Computed values

DFT-r2SCAN run on rhombohedral aluminium carbide, temperature: 300, grain: 1 finished: maximum directional lattice thermal conductivity at room temperature from the Boltzmann transport equation with r2SCAN = 28.52 W/(m K), average LTC at room temperature excluding isotope scattering, from r2SCAN Boltzmann transport calculations = 28.48 W/(m K), 4-phonon to total scattering rate ratio for heat-carrying modes (phonon BTE, r2SCAN, 300 K) = 4.1 %, phonon MFP at 50% of cumulative κ_L at room temperature from the Boltzmann transport equation with r2SCAN = 54.0 nm, κ_ph,a (300 K, r2SCAN BTE) = 28.52 W/(m K), lattice thermal cond. κ_latt ∥ b (T = 300 K, r2SCAN, Boltzmann eq.) = 28.52 W/(m K)
DFT-r2SCAN run on Y3GaC3 (Pmma) finished: reflectivity at 450 nm = 42 %, reflectivity at 550 nm = 39 %, reflectivity at 633 nm = 38 %, reflectivity at 650 nm = 39 %
r2SCAN+rVV10 run on FrAg4Cl7 (Immm) finished: net spin magnetisation including spin-orbit coupling = 0.87 μB per formula unit
DFT-r2SCAN run on Ca₃CrN₃ (P6₃/m, no. 176) finished: resistivity × MFP, worst axis = 159 ×10⁻¹⁶ Ω m²
DFT-r2SCAN run on GdCuAs₂ (P4/nmm, no. 129), (001) face, top layer Gd, then As and, on the other side, top layer 2 As, then Gd finished: mean E_surf = 1.42 J/m2, azimuthally averaged mean surface stress (tensile > 0) = -1.3 N/m
r2SCAN+rVV10 run on Ta₃Mn₃Ir₃AlTl₂ (Imm2, no. 44) finished: energy relative to the composition-weighted average of TaMnIrAl and TaMnIrTl in their F4̄3m forms = -0.802 meV/atom
DFT-r2SCAN run on Hg2OCl (C2/c) finished: energy above the ground-state hull = 4 meV/atom, atomisation energy per atom = 1.82 eV atom⁻¹, theoretical density = 9.05 g/cm3, formation energy with SOC = -0.556 eV atom⁻¹; vs lab value: density 9.31 g/cm³ (terlinguaite, X-ray)
HSE06 + spin-orbit coupling run on tolovkite (IrSbS) (P2₁3, no. 198), negative charge carriers (e⁻) finished: maximum power factor divided by relaxation time at room temperature = 21 ×10¹⁰ W/(m K² s), maximum power factor divided by relaxation time at 600 K = 54 ×10¹⁰ W/(m K² s), maximum power factor divided by relaxation time at 900 K = 74 ×10¹⁰ W/(m K² s)
BSE on r2SCAN run on strontium hexahydroxozincate (P2₁/c, no. 14), element: O, site: O3 finished: redshift of the first oxygen K-edge peak from the conduction band onset by the Bethe-Salpeter equation = -0.3 eV, linear dichroism in O K-edge XAS = 2.79 Mb
DFT-r2SCAN run on Ba₂Sr₃LaCa₆ (I4mm, no. 107) finished: DOS within ~0.4 eV of E_F = 1.437 states/eV per atom, highest phonon frequency at q = 0 for the cell used in the calculation = 141.5 cm^-1
HSE06 + spin-orbit coupling run on LaYO₂Se (P2₁/m, no. 11), p-type transport finished: thermopower S with 1e+18 carriers/cm³ at room temperature = 532 uV/K, thermopower S with 1e+19 carriers/cm³ at room temperature = 336 uV/K, thermopower S with 1e+20 carriers/cm³ at room temperature = 156 uV/K, thermopower S with 1e+21 carriers/cm³ at room temperature = 39 uV/K
r2SCAN, from the optical spectrum run on Mg3TaO2N2 (R-3m) finished: intraband plasma energy ħω_p = 3.92 eV